DFT results

[r²SCAN+SOC] hexagonal SrCuSi (P6₃/mmc, hexagonal): volume of the conventional unit cell = 135.8 Å³, number of formula units Z = 2
[PBE+D3(BJ)] hexagonal Ga₃AlB₂N₆ (P-6m2, hexagonal): volume of the conventional unit cell (12 atoms) = 162.7 Å³
[LDA] GaBAs2 (P-4m2): volume of the conventional unit cell = 70.05 Å³, number of atoms in the cell = 4, volume per atom = 17.51 Å³
[HSE06] tetragonal dimanganese arsenide (Mn₂As) (P4/nmm, tetragonal): volume of the conventional unit cell (Z = 2) = 106.6 Å³, volume per atom = 17.77 Å³
[PBEsol] cubic Si₅Ge₃ (P-43m, cubic): volume of the conventional unit cell (8 atoms) = 167.5 Å³
[MS0] tetragonal SrZn₂GaSi (I4mm, tetragonal): volume of the conventional unit cell (Z = 2) = 193.9 Å³, volume per atom = 19.39 Å³
[PBE0] FeB-type titanium monosilicide: volume of the conventional unit cell = 116.0 Å³, number of formula units Z = 4
[r²SCAN] triclinic Pd₅Ag₂Au₂ (P-1, triclinic): volume of the conventional unit cell (Z = 1) = 143.6 Å³, volume per atom = 15.96 Å³